copper silicide (Cu5Si) in P-62m, (10-10) slab, terminated by half a plane of CuSi over 2 Cu | r2SCAN meta-GGA | vertical relaxation of surface copper (negative towards the centre of the slab): -0.10 angstrom | vertical relaxation of surface silicon (negative towards the centre of the slab): -0.24 angstrom
NiRuAl2 in P4/mmm | r2SCAN meta-GGA | colour parameter L*: 73 | a*: 5 | CIE 1976 b* coordinate: 5 | CIELAB chroma: 7
manganese gold nitride (Mn3AuN) in P-4m2 | MACE-MPA-0 (machine-learned potential) | volume: 13 Å3/atom
alpha-La3Al11(0 1 1) surface, terminated by half a plane of Al over Al and La | r2SCAN meta-GGA | vertical relaxation of surface aluminum (negative towards the centre of the slab): -0.41 angstrom
Co5Ga in C2/m | r2SCAN meta-GGA | elastic tensor component C46: 0.1 GPa
calcium iron hafnium oxide (CaFe2HfO6) in R3 | DFT (PBEsol) (remark: not the ground state; doubtful) | compression modulus: 165 GPa
SrSnSiO5 in C2/c | r2SCAN meta-GGA | phonon free energy at 50 K: 77 meV per atom | phonon free energy at 100 K: 75 meV per atom | phonon free energy at 200 K: 66 meV per atom | phonon free energy at 298 K: 51 meV per atom | phonon free energy at 600 K: -31 meV per atom | phonon free energy at 1000 K: -194 meV per atom
Li4NiPdO6 in C2 | r2SCAN+U | Ni–O nearest-neighbor distance: 1.88 angstrom | Pd–O nearest-neighbor distance: 1.99 angstrom | Li–O nearest-neighbor distance: 2.02 angstrom